First-principles data

At the r²SCAN+U level, CsMn(HSO<sub>4</sub>)(SO<sub>4</sub>)·2H<sub>2</sub>O [P1, No. 1] shows a magnetic moment per atom of 0.26 Bohr magnetons per atom.
According to r²SCAN+rVV10, Sr<sub>2</sub>ZnAl [Amm2, No. 38] has a magnetic moment per atom of 0.00 Bohr magnetons per atom.
At the r²SCANh level, Y<sub>12</sub>Bi<sub>3</sub>PaO<sub>28</sub> [C2/m, No. 12] shows a magnetic moment per atom of 0.00 Bohr magnetons per atom.
According to DFT-LDA, NbMn<sub>3</sub>Te<sub>4</sub> [P-43m, No. 215] has a magnetic moment per atom of 1.43 Bohr magnetons per atom.
In the lab, MnNiSb (F-43m) shows a saturation moment per atom of 1.31 μB (cubic). According to revPBE, C1b MnNiSb has a magnetic moment per atom of 1.33 Bohr magnetons per atom.
According to r²SCAN+U, FeBO<sub>3</sub> [P2<sub>1</sub>/c, No. 14] has a magnetic moment per atom of 0.00 Bohr magnetons per atom.
According to r²SCAN, Ra2AmSnO6 [Fm-3m] has a magnetic moment per atom of 0.50 Bohr magnetons per atom.
According to r²SCAN, CaFe4As12 [Im-3] has a magnetic moment per atom of 0.00 Bohr magnetons per atom.
According to r²SCAN+U, V<sub>2</sub>Si<sub>2</sub>O<sub>7</sub> [P-31m, No. 162] has a magnetic moment per atom of 0.00 Bohr magnetons per atom.
According to r²SCAN, RbNaAu4 [F-43m] has a magnetic moment per atom of 0.00 Bohr magnetons per atom.
At the r²SCAN level, Cr<sub>2</sub>ZnGe [Fm-3m, No. 225] shows a magnetic moment per atom of 0.00 Bohr magnetons per atom.
At the r²SCAN level, Co<sub>2</sub>Mn<sub>4</sub>O<sub>11</sub> [P-1, No. 2] shows a magnetic moment per atom of 0.00 Bohr magnetons per atom.
According to r²SCAN, sanguite (KCuCl<sub>3</sub>) has a magnetic moment per atom of 0.00 Bohr magnetons per atom.
According to r²SCAN, CoPd<sub>2</sub> [Pnma, No. 62] has a magnetic moment per atom of 0.93 Bohr magnetons per atom.
At the r²SCAN level, B2 NiZn (remark: the magnetic order is undecided) shows a magnetic moment per atom of 0.10 Bohr magnetons per atom.
At the PBE0 level, K2SrP4O12 [I-4] shows a magnetic moment per atom of 0.00 Bohr magnetons per atom.
At the r²SCAN+rVV10 level, ZrNbMoS<sub>5</sub> [P1, No. 1] shows a magnetic moment per atom of 0.00 Bohr magnetons per atom.
At the r²SCAN level, BaBi<sub>3</sub>O<sub>4</sub>SeCl [P4/nmm, No. 129] shows a magnetic moment per atom of 0.00 Bohr magnetons per atom.
At the r²SCAN-L level, lacunar spinel GaNb<sub>4</sub>S<sub>8</sub> shows a magnetic moment per atom of 0.04 Bohr magnetons per atom.
According to r²SCAN+rVV10, Ta<sub>2</sub>WMo<sub>2</sub>O<sub>14</sub> [P-1, No. 2] has a magnetic moment per atom of 0.00 Bohr magnetons per atom.
According to r²SCAN, CsBeCrS3 [Cmcm] has a magnetic moment per atom of 0.00 Bohr magnetons per atom.
At the r²SCAN+U level, NiScO(BO3) [Pmc21] shows a magnetic moment per atom of 0.00 Bohr magnetons per atom.
At the r²SCAN+U level, Rb<sub>3</sub>U<sub>3</sub>Ge<sub>2</sub>O<sub>13</sub> [P-62c, No. 190] shows a magnetic moment per atom of 0.00 Bohr magnetons per atom.
According to r²SCAN, VMnCoRu [F-43m, No. 216] has a magnetic moment per atom of 1.24 Bohr magnetons per atom.